DFT results

According to PBEsol, BaGdO2 [R-3m] has a current-weighted carrier mean free path ℓ (300 K) of 7.6 nm and an absolute spin polarisation of the current of 0.0 %.